| Crystal | Symmetry | Functional | Unit cell volume [Å³] | Number of formula units Z | Volume per atom [Å³] |
|---|---|---|---|---|---|
| cubic FeZn | Pm-3m | PET-OMat-S (machine-learned potential) | 25.34 | 1 | 12.67 |